DFT results

## 1T-HfSe₂
r2SCAN+rVV10 results
unit cell volume: 75.63 Å³
number of formula units Z: 1

## Y2SiGeO7 in Cm
MACE-MPA-0+D3(BJ) (machine-learned potential) results
unit cell volume (Z = 2): 302.1 Å³

## La2PtAuZn4 in Amm2
optB88-vdW results
unit-cell volume: 322.3 Å³
number of atoms in the cell: 16

## rhombohedral LaGaO3 in R-3c
PET-OMat-S (machine-learned potential) results
volume of the unit cell (hexagonal axes, 30 atoms): 365.8 Å³
volume per atom: 12.19 Å³

## VMg₂O₃ in I4/mmm
DFT-r2SCAN results
volume of the conventional unit cell (Z = 2): 114.1 Å³

## ScFeGa5 in P4/mmm
MS1 results
unit cell volume (Z = 1): 110.9 Å³

## CuAgY in I4mm
r2SCAN-L results
volume of the unit cell: 117.8 Å³
number of formula units Z: 2
volume per atom: 19.63 Å³

## wurtzite InSb in P63mc
PET-OMAD-S (machine-learned potential) results
volume of the unit cell (Z = 2): 138.4 Å³